Simulation summary

copper manganese iodide CuMnI4 (I-4) by r2SCAN+U+rVV10 → energy above the convex hull 75 meV per atom, D(EF) 0.63 per eV per atom, unrenormalised electronic heat capacity coefficient 8.94 mJ/(mol K²), density ρ 4.93 g cm⁻³, energy of formation including the spin-orbit interaction -0.430 eV/atom
chromium vanadium oxide CrV2O6 (C2/m) by r2SCAN+U → energy above the convex hull 96 meV per atom, D(EF) 0.22 per eV per atom, unrenormalised electronic heat capacity coefficient 4.68 mJ/(mol K²), density ρ 4.37 g cm⁻³